Calculated properties

Formula & Symmetry & Case & Method & Remark & Result \\
\hline
rhombohedral YZr$_3$Co$_8$ & R3m, #160 & - & r2SCAN & - & spontaneous magnetization 0.51 T; spin polarization P at the Fermi energy 6 % \\
monoclinic Rb$_4$K$_2$Fe$_2$O$_5$ & C2/m, #12 & - & r2SCAN+U & - & maximum sphere-projected spin moment 3.21 μB \\
tetragonal Sr$_2$RhPt$_3$Zn$_4$ & P$\bar{4}$m2, #115 & - & r2SCAN & - & density of states at the Fermi level with spin-orbit coupling 0.31 per eV per atom \\
theta-Al$_2$O$_3$ & - & O-site C (C$_{O}$), site 4i at 0.5 0 0.76 & HSE06 & further charges may be stable & (0/-1) acceptor level above the valence band 3.97 eV; (0/-1) acceptor level below the conduction band 2.61 eV; (-1/-2) double acceptor level above the valence band 5.70 eV; (-1/-2) double acceptor level below the conduction band 0.88 eV \\
SrMnAs2 & P4/nmm & - & r2SCAN & - & maximum sphere-projected spin moment 3.88 μB \\
orthorhombic InBiO$_4$ & Cmcm, #63 & - & r2SCANh & - & V/N 15.1 Å³ per atom \\
SrCaMgSi2O7 & P21 & - & r2SCAN & signs depend on the cell's orientation & ionic contribution to the Pockels coefficient r$_{22}$ -0.95 pm/V; ionic contribution to the Pockels coefficient r$_{43}$ -0.41 pm/V; ionic contribution to the Pockels coefficient r$_{32}$ -0.35 pm/V; ionic contribution to the Pockels coefficient r$_{12}$ -0.37 pm/V; ionic contribution to the Pockels coefficient r$_{63}$ 0.27 pm/V; ionic contribution to the Pockels coefficient r$_{41}$ 0.07 pm/V \\
orthorhombic Ti$_2$Ge & Pnma, #62 & - & r2SCAN & - & Fermi-level density of states 0.63 per eV per atom \\
Mg2PtAu & P4/mmm & - & r2SCAN & - & reflectivity at 450 nm 73 %; reflectivity at 550 nm 74 %; reflectivity at 633 nm 76 %; reflectivity at 650 nm 76 % \\
triclinic Pr$_2$SiO$_4$(CO$_3$) & P$\bar{1}$, #2 & - & r2SCAN shifted to the HSE06 gap & - & n at 589 nm along the indicatrix axis 14° from the crystallographic c axis 1.77; refractive index at 589 nm in a direction 29° from the b axis 1.84; refractive index n at 42° from [100] (λ = 589 nm) 1.86 \\
RbNa2TaO4 & I-42m & - & r2SCAN shifted to the HSE06 gap & - & n$_∞$ 1.67; electronic dielectric constant 2.81; 589 nm refractive index 1.70; Δn(λ → ∞) 0.008; optical birefringence at 589 nm 0.008; V-number 46 \\
marcasite-type RuAs2 & Pnnm & - & r2SCAN & - & elastic modulus c$_{11}$ 329 GPa; elastic modulus c$_{12}$ 101 GPa; elastic modulus c$_{13}$ 107 GPa; elastic modulus c$_{22}$ 397 GPa; elastic modulus c$_{23}$ 41.9 GPa; elastic modulus c$_{33}$ 266 GPa \\